Simulation summary

compound	space group	method	remark	conduction-band effective mass [m₀]
cubic K2PdHgH6	Fm-3m	r²SCAN	-	0.29
monoclinic C18H10Cl2P2	P2_1/c	rVV10	-	2.83
monoclinic NaRuF5	C2/c	r²SCAN	-	37.00
rhombohedral Ca2NBr	R3m	LDA	doubtful	0.87
gibbsite Al(OH)3	P2_1/c	r2SCAN+rVV10	-	0.48
hexagonal PbAt2	P6_3mc	HISS+SOC	-	0.12
monoclinic Sr2FeNbO6	P2_1/c	r2SCAN+U	-	2.80
orthorhombic PbZn3S2Se2	Pmm2	r²SCAN	-	0.43
orthorhombic RaAlH5	Pna2_1	r²SCAN	-	0.65
monoclinic CsAg2TlCl4	P2/m	LDA	doubtful: it relaxed to a cell whose proportions differ from the given one's by over 8%	0.54
orthorhombic BaLa3Ni2O8	Amm2	r2SCAN+U	-	0.49
tetragonal LiCaAs	P4/nmm	GGA-PBEsol	-	0.20